[r²SCAN+rVV10] Zr₂Si(001) [I4/mcm] on top of Au(100) [Fm-3m]: work of separation W_sep = 4.23 J/m^2, minimum interfacial distance = 2.84 angstrom, interfacial contact potential = -0.994 eV
[r²SCAN+rVV10 with HSE06 band edges] Ag(111) [Fm-3m]/SrZnO₂(001) [Pnma] stack (remark: this method failed a lab check: a barrier's change between two metals on one substrate): n-SBH = 0.966 eV, p-SBH = 2.89 eV